| Compound | Space group | Functional | Vibrational entropy S_vib at T = 50 K [J/(mol K)] | Vibrational entropy S_vib at T = 100 K [J/(mol K)] | Vibrational entropy S_vib at T = 200 K [J/(mol K)] | Vibrational entropy S_vib at T = 298 K [J/(mol K)] | Vibrational entropy S_vib at T = 600 K [J/(mol K)] | Vibrational entropy S_vib at T = 1000 K [J/(mol K)] |
|---|---|---|---|---|---|---|---|---|
| SrRhRuO6 | P312 | DFT (r2SCAN) | 15.3 | 49.5 | 119.7 | 181.8 | 315.9 | 425.7 |